monoclinic BiRhTe in P2_1/c, no. 14
functional: r2SCAN meta-GGA
occupation n_6s per Bi atom: 1.8
centre of gravity of the occupied Bi 6s states with respect to the Fermi energy: -11.25 eV
occupation n_6p per Bi atom: 3.1
centre of gravity of the occupied Bi 6p states with respect to the Fermi energy: -3.23 eV
occupation n_4d per Rh atom: 8.4
centre of gravity of the occupied Rh 4d states with respect to the Fermi energy: -2.82 eV

MgGa2Se3Te in P1
functional: r2SCAN meta-GGA
lowest ω_opt(Γ) (< 0 if imaginary): 70.68 cm-1
⟨ε_∞⟩: 6.297
n_∞ (orientational average): 2.509

HfO2, Cu migration by the interstitial mechanism, monoclinic, charge +2, unpaired electrons: 1
functional: HSE06 hybrid DFT
remark: this method missed its lab check
three-dimensional diffusion barrier: 3.15 eV

triclinic MnIn2SeS3 in P1, no. 1
functional: r²SCAN+rVV10
effective mass m_n* for electrons 11° away from [01−1]: 0.26 mₑ
electron m* at 17° relative to the a axis: 0.29 mₑ
electron effective mass in a direction tilted 22 degrees from the perpendicular to the ab plane: 0.32 mₑ

R-3c Ti2O3(0001)/P2_1/c As2Se3(010) interface
functional: r²SCAN+rVV10
remark: this method failed a lab check: work of separation
separation work: 1.71 J/m2

tetragonal Ni12CuSn3 in P4/mmm, no. 123
functional: r²SCAN + spin-orbit coupling
spin magnetisation: 0.18 T

monoclinic LaIn3S6 in P2_1/m, no. 11
functional: HSE06 hybrid DFT
high-frequency dielectric constant ε_∞: 7.17
RI: 2.68
refractive index anisotropy (Δn): 0.111
R (below E_g): 0.208
α_el: 36.4 Å³ per formula unit

Ta3Ni2Si in Fd-3m
functional: r2SCAN meta-GGA
450 nm reflectance: 52 %
550 nm reflectance: 53 %
633 nm reflectance: 56 %
650 nm reflectance: 56 %